Simulation summary

According to r2SCAN, titanium nickel tin (TiNiSn) (space group #62) has a mean atoms-in-molecules (AIM) basin volume for Ti of 11.5 Å^3, a mean atoms-in-molecules (AIM) basin volume for Ni of 14.9 Å^3 and a mean atoms-in-molecules (AIM) basin volume for Sn of 23.1 Å^3.

At the r2SCAN level, MnFeGa (space group Pnma) shows a mean atoms-in-molecules (AIM) basin volume for Mn of 12.2 Å^3, a mean atoms-in-molecules (AIM) basin volume for Fe of 12.8 Å^3 and a mean atoms-in-molecules (AIM) basin volume for Ga of 14.6 Å^3.

At the r2SCAN level, Fe3Ir4 (space group #139) shows a mean atoms-in-molecules (AIM) basin volume for Fe of 10.0 Å^3 and a mean atoms-in-molecules (AIM) basin volume for Ir of 15.9 Å^3.

At the r2SCAN level, Sr2PtCu3 (space group #25) shows a mean atoms-in-molecules (AIM) basin volume for Sr of 19.1 Å^3, a mean atoms-in-molecules (AIM) basin volume for Pt of 29.8 Å^3 and a mean atoms-in-molecules (AIM) basin volume for Cu of 21.7 Å^3.

At the r2SCAN+rVV10 level, TiSbS4 (space group P2/m) shows a mean atoms-in-molecules (AIM) basin volume for Ti of 9.0 Å^3, a mean atoms-in-molecules (AIM) basin volume for Sb of 16.1 Å^3 and a mean atoms-in-molecules (AIM) basin volume for S of 26.3 Å^3.

According to r2SCAN, Y6RhS4 (space group #63) has a mean atoms-in-molecules (AIM) basin volume for Y of 17.1 Å^3, a mean atoms-in-molecules (AIM) basin volume for Rh of 39.6 Å^3 and a mean atoms-in-molecules (AIM) basin volume for S of 26.9 Å^3.

At the r2SCAN+rVV10 level, CsGd2CuSe3S (space group #63) shows a mean atoms-in-molecules (AIM) basin volume for Cs of 33.5 Å^3, a mean atoms-in-molecules (AIM) basin volume for Gd of 17.6 Å^3, a mean atoms-in-molecules (AIM) basin volume for Cu of 14.2 Å^3, a mean atoms-in-molecules (AIM) basin volume for Se of 34.1 Å^3 and a mean atoms-in-molecules (AIM) basin volume for S of 27.5 Å^3.

According to r2SCAN, Y3Ni2PdIn3 (space group P-62m) has a mean atoms-in-molecules (AIM) basin volume for Y of 16.1 Å^3, a mean atoms-in-molecules (AIM) basin volume for Ni of 22.2 Å^3, a mean atoms-in-molecules (AIM) basin volume for Pd of 22.0 Å^3 and a mean atoms-in-molecules (AIM) basin volume for In of 23.9 Å^3.